DFT results

| Crystal | Symmetry | Method | Result |
|---|---|---|---|
| NiPdPtRh | I-4m2 | r2SCAN | cell volume V 110.9 Å³; number of atoms in the cell 8 |
| AlMo5 | Cmmm | optB88-vdW | cell volume V 189.5 Å³; number of atoms in the cell 12; volume per atom 15.79 Å³ |